Compound & Symmetry & Functional & Result \\
\hline
Pb$_3$Ge$_5$ & Pmm2 & PET-MAD-S 1.6 (machine-learned potential) & unit cell volume (8 atoms) 236.8 Å³ \\
Nb$_3$TeIBr$_3$Cl$_3$ & P$\bar{3}$m1 & r2SCAN+rVV10 & volume of the unit cell 588.1 Å³; number of formula units Z 2 \\
Mn$_2$MoP$_{12}$ & C2/c & r2SCAN+rVV10 & unit cell volume 863.4 Å³; number of atoms in the cell 60 \\
Zr$_4$C$_2$SeS & P$\bar{6}$m2 & DFT (r2SCAN) & unit cell volume 128.0 Å³; number of atoms in the cell 8 \\
BeV$_2$Ta$_3$Si$_3$ & P6$_3$/mcm & DFT (r2SCAN) & unit cell volume (Z = 2) 246.2 Å³ \\
PbFe4TeO9 & Pmc21 & DFT (r2SCAN) & volume of the unit cell (30 atoms) 405.6 Å³ \\
SnTiBiLiO$_6$ & R3 & DFT (r2SCAN) & conventional cell volume (hexagonal axes) 717.0 Å³; number of formula units Z 6 \\
ErPdSi & Pmmn & DFT (r2SCAN) & unit cell volume (Z = 8) 437.0 Å³ \\
PtAu5 & P-62m & EAM (force field) & cell volume 104.7 Å³; number of formula units Z 1 \\
MnBr2 & C2/m & DFT (LDA) & cell volume 146.8 Å³; number of formula units Z 2 \\
Mn$_4$H$_7$ & P$\bar{4}$3m & r2SCAN+rVV10 & unit cell volume (11 atoms) 73.37 Å³; volume per atom 6.670 Å³ \\
Rh$_4$Ni$_3$ & Immm & DFT (r2SCAN) & unit cell volume 177.4 Å³; number of atoms in the cell 14 \\
NbLi$_2$H$_7$ & Amm2 & DFT (r2SCAN) & cell volume V (40 atoms) 370.0 Å³ \\
MoRu2Ni & P4/mmm & r2SCAN+rVV10 & volume of the unit cell 52.48 Å³; number of formula units Z 1; volume per atom 13.12 Å³ \\
alpha-tantalum & - & DFT (PBEsol) & conventional cell volume (2 atoms) 35.39 Å³ \\
K$_2$SeOF$_4$ & Cmcm & CHGNet 0.3.0 (machine-learned potential) & cell volume (Z = 4) 546.2 Å³; volume per atom 17.07 Å³ \\